{"formula": "Ge4InLa4Ni2", "sg": "C2/m, monoclinic", "xc": "DFT (r2SCAN)", "unscreened Drude ħω_p [eV]": 2.22, "lowest of the three principal unscreened plasma energies [eV]": 1.76, "lowest-energy plasmon [eV]": 13.70, "solar-weighted absorptance of an optically thick sample [%]": 47, "daylight transmittance of a 10 nm film [%]": 24, "hyperbolic bandwidth [eV]": 0.00}